First-principles data

We ran r²SCAN+rVV10 on tetragonal LaYO2Te (I4mm) (ε_biax = -1.6% in the (001) plane) and found that its calculated minimum direct band gap is 2.620 eV.
We ran DFT (LDA) on C8H18N2Se4 (C2/m) and found that its calculated minimum direct band gap is 1.576 eV.
When triclinic OsSi4Sb4 (P1) is calculated with optB88-vdW, the calculated minimum direct band gap is 0.926 eV.
When cubic cesium auride oxide (Pm-3m) is calculated with DFT-HSE06, the calculated minimum direct band gap is 0.875 eV.
We ran DFT-PBEsol on tetragonal Ca4AsBiO (I4mm) and found that its calculated minimum direct band gap is 1.174 eV.
We ran DFT (LDA) on monoclinic Sc2InYN4 (C2/m) and found that its calculated minimum direct band gap is 1.192 eV.
We ran DFT-r2SCAN on orthorhombic Bi2GeO5 (Cmc2_1) (ε_biax = +2% in the (100) plane) and found that its calculated minimum direct band gap is 2.902 eV. When Bi2GeO5 (orthorhombic, Cmc21) is measured, the optical gap is 3.35 eV (powder, nanostructure, from absorption edge near 370 nm, nanosheet microflowers, UV-vis diffuse reflectance).
When orthorhombic Ge2Si11C (Imm2) (under 6 GPa pressure) is calculated with GFN1-xTB (tight binding), the calculated minimum direct band gap is 0.184 eV.
When tetragonal Sr2OPo (P4/nmm) ([001], [110] shear strain component = +4.5%) is calculated with DFT-HSE06, the calculated minimum direct band gap is 2.595 eV.
We ran DFT-PBEsol on triclinic MgZnSeS (P1) and found that its calculated minimum direct band gap is 1.797 eV.
When Ga3AlPAs3 (Amm2) (-0.75% biaxial strain in the (001) plane) is calculated with DD-PBE0, the calculated minimum direct band gap is 1.508 eV.
When monoclinic C2N4O4S3 (C2/c) is calculated with HSE06+D3(BJ), the calculated minimum direct band gap is 2.815 eV and the hole effective mass (harmonic mean over directions) is 3.300 mₑ.
When the tetragonal CsLiCdTe2 (100) surface (I-4m2) (thickness t = 9.2 Å) is calculated with DFT-HSE06, the calculated minimum direct band gap is 2.631 eV.
We ran M05-2X on θ-aluminum oxide (C2/m) (-1.5% strain applied along the [010] axis) and found that its calculated minimum direct band gap is 10.66 eV. Experimentally, unstrained Al2O3 (α, R-3c) has a band gap of 8.8 eV (300 K).
We ran MS-B86bl on trigonal Sc2CuAlO5 (P3m1) and found that its calculated minimum direct band gap is 0.205 eV.